rhombohedral Al4 Pt3 Rh1 (space group R3, rhombohedral) was studied in DFT (PBE), where its cell volume V (hexagonal axes) equals 353.6 Å³ and its number of atoms in the cell equals 24.

orthorhombic formonitrile was studied in DFT (r2SCAN), where its unit cell volume (6 atoms) equals 82.62 Å³.